Calculated properties

BEEF-vdW run on LuPd4 (I4/m) finished: calculated E_gap = 0.00 eV
DFT-HSE06 run on C14H14N2O6Sn (C2/c) finished: calculated E_gap = 4.21 eV
DFT-HSE06 run on BiSb11 (Cm) finished: calculated E_gap = 0.00 eV
DFT-HSE06 run on Mo2Si (I4/mcm) finished: calculated E_gap = 0.00 eV
DFT-HSE06 run on K2NdErTe4 (P2/m) (remark: 4f levels left out) finished: calculated E_gap = 1.86 eV
DFT-HSE06 run on ordered Sn1.5Si1.5C (P3m1) finished: calculated E_gap = 0.00 eV
r2SCAN+SOC run on LaYBi(001) (I4/mmm), 8.9 Å thin film finished: calculated E_gap = 0.00 eV
DFT-HSE06 run on SrUS2F (P4/nmm) finished: calculated E_gap = 0.00 eV
DFT-PBEsol run on ScTi2N2(100) (Immm), 9.3 Å thin film finished: calculated E_gap = 0.00 eV
DFT-r2SCAN run on MgCoGa (I4mm), in the MgRuGa lattice finished: calculated E_gap = 0.00 eV
DFT-PBEsol run on NbCu7 (Fm-3m), +1.6% biaxial (001) strain at constant perpendicular cell length finished: calculated E_gap = 0.00 eV
CAM-B3LYP run on Ba2SmInTe5 (Cmc2_1), using the r2SCAN-rVV10 relaxed structure (remark: 4f levels left out) finished: calculated E_gap = 3.71 eV
DFT-HSE06 run on Ta4NiP(101) (P4/mcc), 3.8 Å thin film finished: calculated E_gap = 0.00 eV
DFT-HSE06 run on RbK2GeSe3 (C2/m) finished: calculated E_gap = 2.87 eV
PBEsol0 run on CsRb2AgF4 (Imm2) finished: calculated E_gap = 4.69 eV
r2SCAN+D3(BJ) run on BeCu3Te4 (P-43m) finished: calculated E_gap = 0.00 eV
DFT-HSE06 run on ordered Al0.5Ga0.5PO4 (Cm) finished: calculated E_gap = 5.68 eV
DFT-r2SCAN run on MgCoZn (P-4m2) finished: calculated E_gap = 0.00 eV
HSE12+SOC run on SrPtZn2Ga (Imm2) finished: calculated E_gap = 0.00 eV
DFT-r2SCAN run on Ni4Pd5Pt2 (C2/m) finished: calculated E_gap = 0.00 eV
DFT-HSE06 run on BaLaAlHfO6 (R3) finished: calculated E_gap = 5.86 eV
DFT-PBEsol run on ordered NbAs0.125P0.875 (Cmm2), pressurized to 12 GPa finished: calculated E_gap = 0.00 eV
DFT-HSE06 run on MgIr2Sn2 (P-3m1), under biaxial strain of -1.5% in the (11-20) plane finished: calculated E_gap = 0.00 eV
DFT-HSE06 run on CsLuGeS3 (P21/m) finished: calculated E_gap = 1.76 eV
DFT-HSE06 run on Tl4ScCl7 (C2/m) finished: calculated E_gap = 3.64 eV
DFT-r2SCAN run on LaGaN2 (I-42d) finished: calculated E_gap = 2.32 eV
DFT-r2SCAN run on La3Zn2In3 (Immm) finished: calculated E_gap = 0.00 eV
evGW@r2SCAN run on ordered GaSbTe0.5S1.5Se (P1), in the Ga2Al2TeS3Se2 lattice finished: calculated E_gap = 0.88 eV
DFT-r2SCAN run on MgAuZn2 (I4/mmm) finished: calculated E_gap = 0.00 eV
DFT-HSE06 run on CsAgHfCl6 (P-31c) finished: calculated E_gap = 4.43 eV
DFT-HSE06 run on NaLi2PuCl6 (R3) finished: calculated E_gap = 3.75 eV
DFT-HSE06 run on rokühnite (FeCl2·2H2O) finished: calculated E_gap = 3.92 eV